Simulation summary

crystal  symmetry  method  principal index of refraction at λ = 589 nm with vibration direction 37° from c  RI at 589 nm (vibration direction 38° from a)  refractive index at 589 nm for light polarized along b
V3SIBr6  Cm  r²SCAN+U+rVV10 shifted to the HSE06 gap  2.31  2.64  2.98